Formula, Symmetry, System, Method, Remark, Result
Ag2 Mg1 Si1 Te4, I-42m, -, r²SCAN+rVV10, -, theoretical density 5.25 g/cm^3; signed distance to the hull of all other phases (positive above) 30 meV per atom; E_coh 3.17 eV atom⁻¹
O6 W1 Y2, P212121, "substitutional C impurity at the O site, site 4a at 0.18 0.64 0.82", r²SCAN with HSE06 band edges, further charges may be stable, ZPL position for hole capture by a center of charge 0 2.77 eV; Franck-Condon shift dFC for capture of a hole by a center of charge 0 1.09 eV; mean phonon energy ħω for hole capture at q = 0 70 meV; Huang–Rhys factor (lower bound) for hole capture in the 0 charge state 15.7; classical hole capture barrier (q = 0) 0.64 eV; luminescence peak if a centre of charge 0 captures a hole radiatively 1.67 eV
C3 Si3 Ta4 V2, C2/c, -, r2SCAN meta-GGA, -, calculated band gap 0.00 eV
Fr2LiCrCl6, P-3m1, -, r²SCAN+U+rVV10, -, paramagnetic Curie temperature θp -4.6 K